{"compound": "WTa₂B₂", "space_group": "No. 127", "method": "PET-OMAD, quasi-harmonic to first order (on a structure that the potential relaxed and DFT didn't)", "mean linear thermal expansivity at room temperature calculated with a machine-learned force field (MLFF) [×10⁻⁶ K⁻¹]": 5.7, "mean linear thermal expansion coefficient from 300 to 1000 K predicted by a machine-learning potential [×10⁻⁶ K⁻¹]": 6.6, "Grüneisen parameter γ at room temperature (MLIP)": 1.69, "αa(300 K) from a machine-learned interatomic potential [×10⁻⁶ K⁻¹]": 3.2, "αb (300 K, MLIP) [×10⁻⁶ K⁻¹]": 3.2, "thermal expansion coefficient along the c axis at room temperature from a machine-learned potential [×10⁻⁶ K⁻¹]": 10.7}
{"compound": "In₃La₄", "space_group": "No. 220", "method": "a learned potential, quasi-harmonic to first order, on a structure that the potential relaxed and DFT didn't", "mean linear thermal expansivity at room temperature calculated with a machine-learned force field (MLFF) [×10⁻⁶ K⁻¹]": 11.1, "mean linear thermal expansion coefficient from 300 to 1000 K predicted by a machine-learning potential [×10⁻⁶ K⁻¹]": 11.2, "Grüneisen parameter γ at room temperature (MLIP)": 1.28, "thermal pressure coefficient αK_T at room temperature (MLIP) [MPa/K]": 1.60, "αa(300 K) from a machine-learned interatomic potential [×10⁻⁶ K⁻¹]": 11.1, "αb (300 K, MLIP) [×10⁻⁶ K⁻¹]": 11.1}
{"compound": "NaPd3TlSe2", "space_group": "R-3m", "method": "PET-OMAD, quasi-harmonic to first order (on a structure that the potential relaxed and DFT didn't)", "mean linear thermal expansivity at room temperature calculated with a machine-learned force field (MLFF) [×10⁻⁶ K⁻¹]": 29.1, "αa(300 K) from a machine-learned interatomic potential [×10⁻⁶ K⁻¹]": 11.1, "αb (300 K, MLIP) [×10⁻⁶ K⁻¹]": 11.1, "thermal expansion coefficient along the c axis at room temperature from a machine-learned potential [×10⁻⁶ K⁻¹]": 65.0}
{"compound": "Zn₁₂Ti", "space_group": "No. 139", "method": "a learned potential, quasi-harmonic to first order, on a structure that the potential relaxed and DFT didn't", "mean linear thermal expansivity at room temperature calculated with a machine-learned force field (MLFF) [×10⁻⁶ K⁻¹]": 21.1, "Grüneisen parameter γ at room temperature (MLIP)": 2.11, "thermal pressure coefficient αK_T at room temperature (MLIP) [MPa/K]": 5.65, "αa(300 K) from a machine-learned interatomic potential [×10⁻⁶ K⁻¹]": 20.9, "αb (300 K, MLIP) [×10⁻⁶ K⁻¹]": 20.9, "thermal expansion coefficient along the c axis at room temperature from a machine-learned potential [×10⁻⁶ K⁻¹]": 21.4}
{"compound": "ordered Ta₀.₅Nb₀.₅P₄", "space_group": "No. 5", "method": "a learned potential, quasi-harmonic to first order, on a structure that the potential relaxed and DFT didn't", "mean linear thermal expansivity at room temperature calculated with a machine-learned force field (MLFF) [×10⁻⁶ K⁻¹]": 5.2, "mean linear thermal expansion coefficient from 300 to 1000 K predicted by a machine-learning potential [×10⁻⁶ K⁻¹]": 6.1, "Grüneisen parameter γ at room temperature (MLIP)": 1.01, "thermal pressure coefficient αK_T at room temperature (MLIP) [MPa/K]": 2.04}
{"compound": "Nb₂BN", "space_group": "No. 63", "method": "PET-OMAD, quasi-harmonic to first order (on a structure that the potential relaxed and DFT didn't)", "mean linear thermal expansivity at room temperature calculated with a machine-learned force field (MLFF) [×10⁻⁶ K⁻¹]": 5.7, "mean linear thermal expansion coefficient from 300 to 1000 K predicted by a machine-learning potential [×10⁻⁶ K⁻¹]": 6.6, "αa(300 K) from a machine-learned interatomic potential [×10⁻⁶ K⁻¹]": 9.9, "αb (300 K, MLIP) [×10⁻⁶ K⁻¹]": -0.5, "thermal expansion coefficient along the c axis at room temperature from a machine-learned potential [×10⁻⁶ K⁻¹]": 7.6}
{"compound": "ScZr2Sn", "space_group": "Cmcm", "method": "a learned potential, quasi-harmonic to first order, on a structure that the potential relaxed and DFT didn't", "mean linear thermal expansivity at room temperature calculated with a machine-learned force field (MLFF) [×10⁻⁶ K⁻¹]": 9.4, "mean linear thermal expansion coefficient from 300 to 1000 K predicted by a machine-learning potential [×10⁻⁶ K⁻¹]": 9.7, "Grüneisen parameter γ at room temperature (MLIP)": 1.52, "thermal pressure coefficient αK_T at room temperature (MLIP) [MPa/K]": 2.73, "αa(300 K) from a machine-learned interatomic potential [×10⁻⁶ K⁻¹]": 6.1, "αb (300 K, MLIP) [×10⁻⁶ K⁻¹]": 13.8}
{"compound": "Zr3Nb2NiBi3", "space_group": "P63/mcm", "method": "a learned potential, quasi-harmonic to first order, on a structure that the potential relaxed and DFT didn't", "mean linear thermal expansivity at room temperature calculated with a machine-learned force field (MLFF) [×10⁻⁶ K⁻¹]": 10.4, "mean linear thermal expansion coefficient from 300 to 1000 K predicted by a machine-learning potential [×10⁻⁶ K⁻¹]": 10.7, "Grüneisen parameter γ at room temperature (MLIP)": 2.05, "thermal pressure coefficient αK_T at room temperature (MLIP) [MPa/K]": 4.03, "αa(300 K) from a machine-learned interatomic potential [×10⁻⁶ K⁻¹]": 9.9, "αb (300 K, MLIP) [×10⁻⁶ K⁻¹]": 9.9}
{"compound": "NiNbB", "space_group": "No. 62", "method": "a learned potential, quasi-harmonic to first order, on a structure that the potential relaxed and DFT didn't", "mean linear thermal expansivity at room temperature calculated with a machine-learned force field (MLFF) [×10⁻⁶ K⁻¹]": 6.6, "mean linear thermal expansion coefficient from 300 to 1000 K predicted by a machine-learning potential [×10⁻⁶ K⁻¹]": 7.7, "Grüneisen parameter γ at room temperature (MLIP)": 1.69, "thermal pressure coefficient αK_T at room temperature (MLIP) [MPa/K]": 5.20, "αa(300 K) from a machine-learned interatomic potential [×10⁻⁶ K⁻¹]": 8.0, "αb (300 K, MLIP) [×10⁻⁶ K⁻¹]": 3.7}
{"compound": "Zn₄Ag₂NiCa₂", "space_group": "No. 8", "method": "PET-OMat, quasi-harmonic to first order (on a structure that the potential relaxed and DFT didn't)", "mean linear thermal expansivity at room temperature calculated with a machine-learned force field (MLFF) [×10⁻⁶ K⁻¹]": 21.6, "Grüneisen parameter γ at room temperature (MLIP)": 1.86}
{"compound": "SnSmGe", "space_group": "No. 63", "method": "a learned potential, quasi-harmonic to first order, on a structure that the potential relaxed and DFT didn't", "mean linear thermal expansivity at room temperature calculated with a machine-learned force field (MLFF) [×10⁻⁶ K⁻¹]": 13.4, "mean linear thermal expansion coefficient from 300 to 1000 K predicted by a machine-learning potential [×10⁻⁶ K⁻¹]": 13.7, "Grüneisen parameter γ at room temperature (MLIP)": 1.55, "thermal pressure coefficient αK_T at room temperature (MLIP) [MPa/K]": 2.57, "αa(300 K) from a machine-learned interatomic potential [×10⁻⁶ K⁻¹]": 12.1, "αb (300 K, MLIP) [×10⁻⁶ K⁻¹]": 15.9}
{"compound": "Sn₃La₄", "space_group": "No. 220", "method": "a learned potential, quasi-harmonic to first order, on a structure that the potential relaxed and DFT didn't", "mean linear thermal expansivity at room temperature calculated with a machine-learned force field (MLFF) [×10⁻⁶ K⁻¹]": 10.0, "mean linear thermal expansion coefficient from 300 to 1000 K predicted by a machine-learning potential [×10⁻⁶ K⁻¹]": 10.1, "Grüneisen parameter γ at room temperature (MLIP)": 1.32, "thermal pressure coefficient αK_T at room temperature (MLIP) [MPa/K]": 1.63, "αa(300 K) from a machine-learned interatomic potential [×10⁻⁶ K⁻¹]": 10.0, "αb (300 K, MLIP) [×10⁻⁶ K⁻¹]": 10.0}
{"compound": "Y₃Si", "space_group": "No. 62", "method": "a learned potential, quasi-harmonic to first order, on a structure that the potential relaxed and DFT didn't", "mean linear thermal expansivity at room temperature calculated with a machine-learned force field (MLFF) [×10⁻⁶ K⁻¹]": 11.0, "mean linear thermal expansion coefficient from 300 to 1000 K predicted by a machine-learning potential [×10⁻⁶ K⁻¹]": 11.4, "Grüneisen parameter γ at room temperature (MLIP)": 1.27, "thermal pressure coefficient αK_T at room temperature (MLIP) [MPa/K]": 1.82, "αa(300 K) from a machine-learned interatomic potential [×10⁻⁶ K⁻¹]": 8.6, "αb (300 K, MLIP) [×10⁻⁶ K⁻¹]": 14.1}
{"compound": "γ-FeLiO₂", "space_group": "No. 141", "method": "a learned potential, quasi-harmonic to first order, on a structure that the potential relaxed and DFT didn't", "mean linear thermal expansivity at room temperature calculated with a machine-learned force field (MLFF) [×10⁻⁶ K⁻¹]": 14.6, "Grüneisen parameter γ at room temperature (MLIP)": 1.57, "thermal pressure coefficient αK_T at room temperature (MLIP) [MPa/K]": 5.64, "αa(300 K) from a machine-learned interatomic potential [×10⁻⁶ K⁻¹]": 6.4, "αb (300 K, MLIP) [×10⁻⁶ K⁻¹]": 6.4, "thermal expansion coefficient along the c axis at room temperature from a machine-learned potential [×10⁻⁶ K⁻¹]": 30.9}
{"compound": "SrSiF₆", "space_group": "No. 166", "method": "PET-OMAD, quasi-harmonic to first order (on a structure that the potential relaxed and DFT didn't)", "mean linear thermal expansivity at room temperature calculated with a machine-learned force field (MLFF) [×10⁻⁶ K⁻¹]": 26.0, "αa(300 K) from a machine-learned interatomic potential [×10⁻⁶ K⁻¹]": 23.9, "αb (300 K, MLIP) [×10⁻⁶ K⁻¹]": 23.9, "thermal expansion coefficient along the c axis at room temperature from a machine-learned potential [×10⁻⁶ K⁻¹]": 30.3}
{"compound": "Sn₂OsZr₃Sc₃", "space_group": "No. 189", "method": "a learned potential, quasi-harmonic to first order, on a structure that the potential relaxed and DFT didn't", "mean linear thermal expansivity at room temperature calculated with a machine-learned force field (MLFF) [×10⁻⁶ K⁻¹]": 12.0, "Grüneisen parameter γ at room temperature (MLIP)": 1.82, "thermal pressure coefficient αK_T at room temperature (MLIP) [MPa/K]": 3.30, "αa(300 K) from a machine-learned interatomic potential [×10⁻⁶ K⁻¹]": -0.8, "αb (300 K, MLIP) [×10⁻⁶ K⁻¹]": -0.8, "thermal expansion coefficient along the c axis at room temperature from a machine-learned potential [×10⁻⁶ K⁻¹]": 37.8}